MACE-MPA-0 (machine-learned potential) run on TaVSn in Imma finished: unit-cell volume (12 atoms) = 212.9 Å³, volume per atom = 17.74 Å³
GFN1-xTB (tight binding) run on GaAl₂As₃ in P3m1 finished: unit-cell volume (6 atoms) = 134.6 Å³, volume per atom = 22.43 Å³
MACE-MPA-0 (machine-learned potential) run on ZrGeSi₂O₈ in P3m1 finished: unit-cell volume (12 atoms) = 254.6 Å³
r2SCAN+rVV10 run on Sc₃Hf₄N₈ in R3̄m finished: unit-cell volume (hexagonal axes, 45 atoms) = 528.8 Å³, volume per atom = 11.75 Å³
r2SCAN run on HgBe3I8 in Cc finished: unit-cell volume (Z = 4) = 3645 Å³, volume per atom = 75.94 Å³
PBEsol run on Sr3Zn3Ga in P-1 finished: unit-cell volume = 374.6 Å³, number of formula units Z = 2, volume per atom = 26.75 Å³
r2SCAN run on Hf2NbRe3 in Ama2 finished: unit-cell volume = 426.0 Å³, number of formula units Z = 4, volume per atom = 17.75 Å³
r2SCAN+rVV10 run on strontium hafnium selenide in P6₃/mmc finished: unit-cell volume = 270.8 Å³, number of atoms in the cell = 10
rev-vdW-DF2 run on SrSn2Br6 in C2/m finished: unit-cell volume = 582.7 Å³, number of atoms in the cell = 18
r2SCAN run on nickel(II) sulfide in R3m finished: unit-cell volume (hexagonal axes, 18 atoms) = 270.4 Å³
PBE run on rock-salt yttrium monosulfide in Fm3̄m finished: unit-cell volume (Z = 4) = 169.2 Å³
PBE+D3(BJ) run on Na₂AuP in Cmcm finished: unit-cell volume = 332.0 Å³, number of formula units Z = 4